DFT results

With r2SCAN meta-GGA, we obtain for a (201) slab of bilayer Ruddlesden–Popper Ni2La3O7 in Cmcm, no. 63 (outermost layer Ni, subsurface La and 2 O) a γ_surf of 1.28 J m⁻².
Calculations on a (001) slab of Cr2Nb2C3 in C2/m, no. 12 (treated as non-magnetic) with DFT (PBEsol) yield a γ_surf of 2.57 J m⁻².